- Y2ScInN4 (R-3m): revPBE cell volume V (hexagonal axes) 328.9 Å³, number of formula units Z 3, volume per atom 13.70 Å³
- V4FeZnB4 (P4/m): r²SCAN cell volume V (10 atoms) 95.90 Å³
- ZnCdGaAl3O8 (R3m): GGA-PBEsol cell volume V (hexagonal axes) 429.7 Å³, number of atoms in the cell 42
- WMoPtNi (Pmmm): PET-OMat-S (machine-learned potential) cell volume V 57.70 Å³, number of formula units Z 1, volume per atom 14.42 Å³
- ordered Zn0.5Cd0.5S0.75Se0.25 (Amm2): MACE-MPA-0 (machine-learned potential) cell volume V 383.1 Å³, number of atoms in the cell 16, volume per atom 23.94 Å³
- ZrNiAs (Cmcm): rev-vdW-DF2 cell volume V 202.1 Å³, number of formula units Z 4, volume per atom 16.84 Å³
- WCr3O12 (Pm): rev-vdW-DF2 cell volume V 192.1 Å³, number of formula units Z 1
- AlB2-type MgB2: GGA-PBE cell volume V (Z = 1) 28.86 Å³, volume per atom 9.620 Å³